Simulation summary

PdNiF6 [R-3, rhombohedral]; mBEEF; net moment 2.0 μB/formula unit
FePd2Se2 [Ibam, orthorhombic]; r²SCAN-L (remark: other calculations of this phase find no net moment); net moment 0.71 μB/formula unit
NiRh3 [I4/mmm, tetragonal]; r²SCAN; net moment 1.8 μB/formula unit
BaCuBSe3 [P2_1, monoclinic]; HSEsol; net moment 0.00 μB/formula unit
MoMn3Ge4 [R3, rhombohedral]; r²SCAN (remark: another spin order may be lower); net moment 8.00 μB/formula unit
YPtP [P-6m2]; r²SCAN; net moment 0.00 μB/formula unit
Cs2MgSiO4 [Cmc2_1, orthorhombic]; r²SCAN+U; net moment 0.00 μB/formula unit
MnSn4 [Im-3m, cubic]; LDA; net moment 3.36 μB/formula unit
BiFeO3 [P63/mmc]; r²SCAN+U; net moment 0.00 μB/formula unit
Li5AuO4 [I-4, tetragonal]; r²SCAN; net moment 0.00 μB/formula unit
B1 caesium chloride; r²SCAN+rVV10; net moment 0.00 μB/formula unit
CsCd5Tl4 [P-3m1]; r²SCAN; net moment 0.00 μB/formula unit
CoAl2Cl8 (cobalt tetrachloroaluminate) [C2/c, monoclinic]; r²SCAN+U+rVV10; net moment 0.00 μB/formula unit
CsAlGe3O8 [P-1, triclinic]; r²SCAN+rVV10; net moment 0.00 μB/formula unit
U3Fe2Si7 [Cmmm, orthorhombic]; r²SCAN; net moment 0.00 μB/formula unit
NiCuAl2 [Fm-3m, cubic]; GGA-PBE; net moment 0.00 μB/formula unit